First-principles data

HSE06 run on ordered NbAs0.5P0.5 (space group C2), Hf_Nb (site 5 of 5), 1/16 substitution (remark: doubtful: the k-points may have missed a band edge, or a crossing of bands) finished: calculated largest energy gap near the Fermi level = 0.223 eV
DD-r2SCANH run on Zn2CdMg2O5 (space group Imm2), Hg_Zn (site 1 of 2), 1/10 substitution finished: calculated largest energy gap near the Fermi level = 3.363 eV, calculated E_gap (HOMO-LUMO) = 3.363 eV
HSE06 run on Al5GaN5P (space group Cm) finished: calculated largest energy gap near the Fermi level = 1.560 eV, calculated E_gap (HOMO-LUMO) = 1.560 eV
RS-DDH run on MnLu2Se4 spinel, S_Se, 12.5% S doping finished: calculated largest energy gap near the Fermi level = 1.513 eV, calculated E_gap (HOMO-LUMO) = 1.513 eV, total spin moment ms of the cell = 10 μB, maximum site-projected spin moment = 4.441 μB